Computed values

According to r2SCAN, the (010) surface of AgCu2PS4 [Pmn21] (ending in 2 S over 2 Cu) has a calculated surface electronic gap of 1.52 eV.
According to r²SCAN+rVV10, the (010) C<sub>2</sub>H<sub>7</sub>GdO<sub>8</sub>S surface [P-1] (outermost layer H (out of HO), subsurface C (out of CH<sub>2</sub>O), H<sub>2</sub>O (out of CH<sub>2</sub>O), H, C, O (out of HO) and H) has a calculated surface electronic gap of 4.56 eV.
According to r²SCAN+rVV10, the (10-10) surface of In2Se3 [P-3m1] (ending in Se (out of InSe) over In (out of InSe) and Se) has a calculated surface electronic gap of 0.28 eV.
At the r2SCAN level, the (100) BWO surface [Aea2] (outermost layer half a layer of O, subsurface O) shows a calculated surface electronic gap of 2.52 eV.